First-principles data

NaCoFeO3 (Cc) by DFT-r2SCAN → D_calc 4.04 g/cm3, energy above the convex hull of competing phases 50 meV per atom, atomization energy per atom 4.71 eV/atom
orthorhombic SiP2 (Pnma) by r2SCAN+rVV10 → ΔH_f -0.15 eV/atom